First-principles data

crystal	symmetry	theory	result
Nb9Se	C2/m, monoclinic	r2SCAN+rVV10	unit cell volume 712.0 Å³; number of formula units Z 4
fcc Cu	-	SCAN	unit-cell volume (4 atoms) 45.61 Å³; volume per atom 11.40 Å³